DFT results

Calculations on interstitial H in Sr3SnS [Pnma] with r2SCAN+rVV10, against HSE06's band edges yield a defect's donor level, below the conduction-band bottom of 0.87 eV, a defect's acceptor level, above the valence-band top of 0.32 eV, a defect's deepest level, from the nearer band edge of 0.32 eV and a formation energy of interstitial H⁺ at the valence-band top of 0.34 eV.